Computed values

formula & theory & remark & result \\
\hline
amorphous Si0.8Sr0.12Ca0.08Ox & r2SCAN+rVV10 & a learned potential made the glass & harmonic heat capacity (500 K) 0.862 J/(g K); harmonic heat capacity (600 K) 0.913 J/(g K) \\
amorphous Hf80Y11Ti9 oxide & r2SCAN+rVV10 & a learned potential made the glass & harmonic heat capacity (500 K) 0.350 J/(g K); harmonic heat capacity (600 K) 0.361 J/(g K) \\
amorphous In0.65W0.18Ge0.11Si0.06O1.86 & r2SCAN+rVV10 & a learned potential made the glass & harmonic heat capacity (500 K) 0.428 J/(g K); harmonic heat capacity (600 K) 0.443 J/(g K) \\
amorphous Zn0.72Al0.28O1.14 & r2SCAN+rVV10 & a learned potential made the glass & harmonic heat capacity (100 K) 0.243 J/(g K); harmonic heat capacity (150 K) 0.352 J/(g K); harmonic heat capacity (200 K) 0.438 J/(g K); harmonic heat capacity (250 K) 0.503 J/(g K); harmonic heat capacity (300 K) 0.551 J/(g K); harmonic heat capacity (400 K) 0.614 J/(g K) \\